First-principles data

According to HSE06, as a correction to r²SCAN, a (110) slab of B2 O6 Sr1 Th1 in No. 26 (against: GaN) (remark: about 1.0 eV more on a face of like energy) has a surface HSE06-calculated ionization energy (IE) of 5.90 eV and a surface electron affinity (EA) from the HSE06 hybrid functional of -0.65 eV.
At the HSE06, as a correction to r²SCAN+rVV10 level, a (100) slab of B1 PbS shows a surface HSE06-calculated ionization energy (IE) of 4.18 eV and a depth of the HSE06 conduction band edge below the vacuum level at the most stable surface of 3.54 eV. As measured, PbS (Fm-3m) has a surface ionisation energy of 5 eV (photoemission threshold) and a surface electron affinity of 4.6 eV (300 K).